Calculated properties

At the r²SCAN level, Ca3SeS2 (P-3m1) shows an effective LO phonon energy ħω_LO of 40 meV.
At the r²SCAN level, Ca2Mg3Ir2Ga (Cm) shows a DOS at the Fermi level (SOC included) of 0.48 per eV per atom.
At the MACE-MPA-0 (machine-learned potential) level, Ba2PdAuP2 (P-6m2) shows a softest optical mode frequency at q = 0 (negative if unstable) of 59.07 cm-1.
According to HSE06, a substitutional C impurity at the O site (CO) in hexagonal La2O3 (P-3m1) (remark: the host may rearrange around C_O(+6); C_O(+6) may not be converged) has a net spin moment at charge +6 of 0 μB.
According to r²SCAN, Fe3GaGe2 (P6/mmm) has a ρ_0λ of 30.1 10⁻¹⁶ Ω m², a ρλ figure of merit along the optimum axis of 27.2 10⁻¹⁶ Ω m², a ρ × λ (worst-case axis) of 31.8 10⁻¹⁶ Ω m² and a spin polarization P of the electric current (P < 0 for minority spin) of 0.00 %.
At the r²SCAN level, Pa2CaBaO7 (I-4m2) shows a m_e* (DOS) of 20 m_e, an effective conduction band density of states (300 K) of 2.2e+21 cm⁻³, an energy separation between the two lowest conduction bands of 0.00 eV, a hole eff. mass of 1.6 m_e, a m*_DOS,h of 5.2 m_e and a hole effective density of states (Nv) at 300 K of 3e+20 cm⁻³.
At the r2SCAN+rVV10 level, Sn2InGeTe4 (P2/m) shows an unscreened Drude plasma frequency ħω_p of 3.43 eV, a lowest bare plasma energy over all polarisations of 3.33 eV, a position of the lowest plasmon resonance of 14.97 eV, a plasmonic quality factor −ε_1/ε_2 at 633 nm of 0.28, a solar absorptance at zero transmittance of 34 % and a luminous transmittance T_lum for a 10 nm thin film of 12 %.
At the r2SCAN+rVV10 level, CuBaSb (P6_3/mmc) shows a shortest Cu–Sb distance of 2.64 Å and a shortest Ba–Cu distance of 3.55 Å.